First-principles data

compound; symmetry; method; volume of the unit cell [Å³]; number of formula units Z; volume per atom [Å³]
Ti2CoZn; P4/mmm; rMS-RPBEl; 56.63; 1; 14.16